First-principles data

Task: estimate the r2SCAN, harmonic, at constant volume result for Pt₂B (Pnnm, orthorhombic).
Answer: constant-volume heat capacity at 298 K (r2SCAN, harmonic approximation) 64.2 J/(mol K)

Task: estimate the r2SCAN+rVV10 result for CH₄LiO₃P (P2₁/c, monoclinic).
Answer: phonon contribution to the entropy (T = 50 K) 13 J/(mol K), phonon contribution to the entropy (T = 100 K) 36 J/(mol K), phonon contribution to the entropy (T = 200 K) 83 J/(mol K), phonon contribution to the entropy (T = 298 K) 124 J/(mol K), phonon contribution to the entropy (T = 600 K) 227 J/(mol K) and phonon contribution to the entropy (T = 1000 K) 323 J/(mol K)